MgMnPt4Ga2 (C2/m) was studied in r2SCAN, where its total magnetic moment per atom equals 0.54 μB/atom.